{"formula": "Ca2Ga4Ge3LaSiY", "sg": "Cm, #8", "xc": "HSE06 hybrid DFT", "conventional cell volume [Å³]": 541.9, "number of formula units Z": 2}
{"formula": "Hg2SeTe", "sg": "P3m1", "xc": "DFT (PBE)", "conventional cell volume [Å³]": 135.5, "number of formula units Z": 1}
{"formula": "Si3TiV4", "sg": "I4/mcm, #140", "xc": "r2SCAN meta-GGA", "conventional cell volume [Å³]": 423.5, "number of atoms in the cell": 32}
{"formula": "CdHgSe2", "sg": "Pna2_1, #33", "xc": "r2SCAN+rVV10", "conventional cell volume (16 atoms) [Å³]": 459.4}
{"formula": "BaCa5O6", "sg": "C2/m, #12", "xc": "HSE06 hybrid DFT", "conventional cell volume (Z = 2) [Å³]": 362.7, "volume per atom [Å³]": 15.11}
{"formula": "AgAuCdSe4Si", "sg": "I-4, #82", "xc": "PBE0", "conventional cell volume (16 atoms) [Å³]": 408.8, "volume per atom [Å³]": 25.55}
{"formula": "O6Sr2TaTi", "sg": "P4/mmm, #123", "xc": "DFT (PBE)", "conventional cell volume (Z = 1) [Å³]": 128.9, "volume per atom [Å³]": 12.89}
{"formula": "GeSb2Se2Te2", "sg": "R-3m, #166", "xc": "MACE-MPA-0 (machine-learned potential)", "conventional cell volume (hexagonal axes) [Å³]": 582.5, "number of atoms in the cell": 21}
{"formula": "Cu7Zn2", "sg": "P-62m, #189", "xc": "MACE-MPA-0 (machine-learned potential)", "conventional cell volume (9 atoms) [Å³]": 112.9}
{"formula": "In3Sn", "sg": "Cmmm, #65", "xc": "DFT (PBE)", "conventional cell volume (Z = 2) [Å³]": 221.1}
{"formula": "AlCuNi", "sg": "Cm, #8", "xc": "PET-OMat-S (machine-learned potential)", "conventional cell volume (Z = 4) [Å³]": 146.6, "volume per atom [Å³]": 12.22}
{"formula": "Ta2AuAl", "sg": "I4/mmm", "xc": "r2SCAN meta-GGA", "conventional cell volume [Å³]": 134.1, "number of formula units Z": 2, "volume per atom [Å³]": 16.76}
{"formula": "Hf2WZr", "sg": "P4/mmm, #123", "xc": "DFT (PBEsol)", "conventional cell volume (4 atoms) [Å³]": 79.67}
{"formula": "LaSr", "sg": "P-3m1, #164", "xc": "r2SCAN+SOC", "conventional cell volume (Z = 2) [Å³]": 184.3}
{"formula": "Cu5Zn4Sn", "sg": "P4/mmm", "xc": "HSE06 hybrid DFT", "conventional cell volume (Z = 1) [Å³]": 141.2, "volume per atom [Å³]": 14.12}
{"formula": "Hg2SSe", "sg": "P-4m2, #115", "xc": "Stillinger-Weber (force field)", "conventional cell volume [Å³]": 106.3, "number of atoms in the cell": 4, "volume per atom [Å³]": 26.58}
{"formula": "rock-salt OZn", "sg": "Fm-3m, #225", "xc": "DFT-LDA", "conventional cell volume (8 atoms) [Å³]": 74.98}
{"formula": "Ce2O6Zr", "sg": "I4/mmm, #139", "xc": "CHGNet 0.3.0 (machine-learned potential)", "conventional cell volume (18 atoms) [Å³]": 230.8}
{"formula": "HfMo2", "sg": "Fd-3m, #227", "xc": "MS2", "conventional cell volume [Å³]": 423.1, "number of formula units Z": 8}
{"formula": "β-Cl2Mg", "xc": "rVV10", "conventional cell volume (3 atoms) [Å³]": 67.00}
{"formula": "CdGe2I6", "sg": "P-31m, #162", "xc": "HSE06+D3", "conventional cell volume [Å³]": 305.6, "number of atoms in the cell": 9}
{"formula": "K3Sb2", "sg": "C2/c", "xc": "r2SCAN+rVV10", "conventional cell volume (Z = 4) [Å³]": 765.6}
{"formula": "Pb9TiO11", "sg": "P4", "xc": "r2SCAN+rVV10", "conventional cell volume (21 atoms) [Å³]": 380.5}
{"formula": "Ga4PAs3", "sg": "R3m", "xc": "CHGNet 0.3.0 (machine-learned potential)", "conventional cell volume (hexagonal axes) [Å³]": 548.0, "number of formula units Z": 3}
{"formula": "CaZn2Ga2", "sg": "P4/nmm", "xc": "PW91", "conventional cell volume (10 atoms) [Å³]": 195.3}
{"formula": "Mg2SeTe3Zn2", "sg": "P-4m2, #115", "xc": "PBEsol+D3(BJ)", "conventional cell volume (8 atoms) [Å³]": 223.0}
{"formula": "Ru2CuPtO8", "sg": "Immm", "xc": "DFT (PBEsol)", "conventional cell volume [Å³]": 248.0, "number of atoms in the cell": 24}
{"formula": "KLaO2", "sg": "R-3m", "xc": "DFT (PBE)", "conventional cell volume (hexagonal axes) [Å³]": 228.0, "number of formula units Z": 3}
{"formula": "MnPt2Cd", "sg": "P4/mmm", "xc": "HISS", "conventional cell volume (4 atoms) [Å³]": 64.53}
{"formula": "BMo2NZr4", "sg": "P-3m1, #164", "xc": "DFT (PBE)", "conventional cell volume [Å³]": 131.9, "number of formula units Z": 1}
{"formula": "AlAsGaSb", "sg": "P3m1, #156", "xc": "DFT (PBEsol)", "conventional cell volume [Å³]": 102.7, "number of atoms in the cell": 4}
{"formula": "CuNiRh", "sg": "P3m1, #156", "xc": "MACE-MPA-0 (machine-learned potential)", "conventional cell volume (Z = 1) [Å³]": 37.86}